Simulation summary

According to r2SCAN+U+rVV10, TlCoInCl6 [C2, no. 5] has an occupied In 5s band centre relative to the VBM of -6.72 eV, an electron occupation of the 5p subshell per indium atom of 1.4, an electron occupation of the 3p subshell per chlorine atom of 5.5 and an occupied Cl 3p band centre relative to the VBM of -2.15 eV.